{"formula": "Na3 O4 V1", "sg": "I-42m, #121", "xc": "r²SCAN+D3", "unit-cell volume [Å³]": 231.4, "number of formula units Z": 2, "volume per atom [Å³]": 14.46}
{"formula": "Mo4 Nb2 Ta1", "sg": "R3m, #160", "xc": "hybrid DFT (HSE06)", "unit-cell volume (hexagonal axes) [Å³]": 355.0, "number of atoms in the cell": 21}
{"formula": "Mo1 N2 Ru2 Ti1", "sg": "P4mm, #99", "xc": "DFT-LDA", "unit-cell volume [Å³]": 68.84, "number of atoms in the cell": 6}
{"formula": "Pb3 S1 Se1 Te1", "sg": "P2₁/m, #11", "xc": "PET-MAD-S 1.6 (machine-learned potential)", "unit-cell volume (Z = 2) [Å³]": 422.7, "volume per atom [Å³]": 35.23}
{"formula": "Co2 Ta1 V3", "sg": "Fmm2, #42", "xc": "DFT (r2SCAN)", "unit-cell volume (24 atoms) [Å³]": 315.8, "volume per atom [Å³]": 13.16}
{"formula": "B2 TiZn", "xc": "MACE-MPA-0 (machine-learned potential)", "unit-cell volume [Å³]": 30.93, "number of formula units Z": 1}
{"formula": "Ba2 Br2 Hg1 O2", "sg": "C2/m, #12", "xc": "hybrid DFT (HSE06)", "unit-cell volume [Å³]": 375.2, "number of atoms in the cell": 14}
{"formula": "Ba1 F6 Pb1 Sr1", "sg": "Imm2, #44", "xc": "DFT (PBEsol)", "unit-cell volume (Z = 2) [Å³]": 314.4, "volume per atom [Å³]": 17.46}
{"formula": "Ag2 S1", "sg": "P4₃2₁2, #96", "xc": "DFT (r2SCAN)", "unit-cell volume [Å³]": 241.6, "number of formula units Z": 4}
{"formula": "VSe2", "sg": "Pa-3", "xc": "r²SCAN+D4", "unit-cell volume (12 atoms) [Å³]": 241.2}
{"formula": "Ag2 F6 Na1 Tl1", "sg": "P2₁/c, #14", "xc": "r²SCAN+rVV10", "unit-cell volume [Å³]": 286.4, "number of formula units Z": 2}
{"formula": "Mg5 S4 Te2 Zn1", "sg": "P3m1, #156", "xc": "WC", "unit-cell volume [Å³]": 301.8, "number of formula units Z": 1}
{"formula": "As4 Ga2 Sn1 Zn1", "sg": "I-4, #82", "xc": "r²SCAN+rVV10", "unit-cell volume (16 atoms) [Å³]": 379.0}
{"formula": "Li2 Tl1 Yb1", "sg": "Fm-3m, #225", "xc": "DFT (r2SCAN)", "unit-cell volume (Z = 4) [Å³]": 332.6}
{"formula": "D022 NbPd₃", "xc": "PET-OMat-S (machine-learned potential)", "unit-cell volume (Z = 2) [Å³]": 125.3}
{"formula": "Ag2 Mn1 S4 Sr1", "sg": "I-42m, #121", "xc": "DFT (r2SCAN)", "unit-cell volume [Å³]": 347.5, "number of formula units Z": 2}
{"formula": "Hf5TiN5", "sg": "C2/m", "xc": "DFT (r2SCAN)", "unit-cell volume [Å³]": 269.5, "number of atoms in the cell": 22}
{"formula": "Al4 Cu1 Ni1", "sg": "P3m1, #156", "xc": "DFT (PBEsol)", "unit-cell volume (6 atoms) [Å³]": 83.29, "volume per atom [Å³]": 13.88}
{"formula": "Na2 S2 Sc1 Se2 Y1", "sg": "P2/m, #10", "xc": "optPBE-vdW", "unit-cell volume (Z = 1) [Å³]": 185.6, "volume per atom [Å³]": 23.20}
{"formula": "Mg2 O8 W3", "sg": "P6₃mc, #186", "xc": "vdW-DF3-opt2", "remark": "doubtful: the cells may differ in a second way, such as a distortion that only some of them made, so their differences needn't come from the stated change", "unit-cell volume (26 atoms) [Å³]": 302.0}
{"formula": "LiTl3Mn2Br9", "sg": "P-3m1", "xc": "r²SCAN+U+rVV10", "unit-cell volume (Z = 1) [Å³]": 422.7, "volume per atom [Å³]": 28.18}
{"formula": "Ge1 Sn3", "sg": "P3m1, #156", "xc": "GFN1-xTB (tight binding)", "unit-cell volume (4 atoms) [Å³]": 124.7}
{"formula": "As1 In6 P5", "sg": "P-4m2, #115", "xc": "DFT (r2SCAN)", "unit-cell volume [Å³]": 314.4, "number of formula units Z": 1}
{"formula": "Mg3 Pb1", "sg": "P6₃/mmc, #194", "xc": "PET-OMat-S (machine-learned potential)", "unit-cell volume [Å³]": 192.8, "number of atoms in the cell": 8}
{"formula": "C4 Hf2 Nb1 Ta1", "sg": "P4/mmm, #123", "xc": "DFT (PBE)", "unit-cell volume [Å³]": 94.61, "number of formula units Z": 1, "volume per atom [Å³]": 11.83}
{"formula": "Au1 Li2 Sb1", "sg": "F-43m, #216", "xc": "DFT (PBE)", "unit-cell volume (Z = 4) [Å³]": 288.5, "volume per atom [Å³]": 18.03}
{"formula": "S1 Sb3 Sc4", "sg": "Cmmm, #65", "xc": "DFT (PBEsol)", "unit-cell volume (Z = 2) [Å³]": 361.4}
{"formula": "Bi2 Ca1 O8 U1", "sg": "Cmmm, #65", "xc": "DFT (r2SCAN)", "unit-cell volume [Å³]": 364.3, "number of formula units Z": 2, "volume per atom [Å³]": 15.18}
{"formula": "Pb1 S1 Se2 Sn3 Te1", "sg": "Pmm2, #25", "xc": "DFT (r2SCAN)", "unit-cell volume (8 atoms) [Å³]": 230.5}
{"formula": "Ag2 Hf5 Ta1", "sg": "P-4m2, #115", "xc": "PET-MAD-S 1.6 (machine-learned potential)", "unit-cell volume (Z = 1) [Å³]": 157.8}
{"formula": "V4AlSe8", "sg": "F-43m", "xc": "SevenNet-0 (machine-learned potential)", "unit-cell volume [Å³]": 1087, "number of formula units Z": 4, "volume per atom [Å³]": 20.91}
{"formula": "Cu1 Ru4", "sg": "Immm, #71", "xc": "PET-OMat-S (machine-learned potential)", "unit-cell volume (10 atoms) [Å³]": 135.0}